SrSn3S4 in Pm was studied in r2SCAN+rVV10, where its polar well depth upper bound equals 46.6 meV/atom and its non-polar reference's energy above the crystal equals 46.6 meV/atom.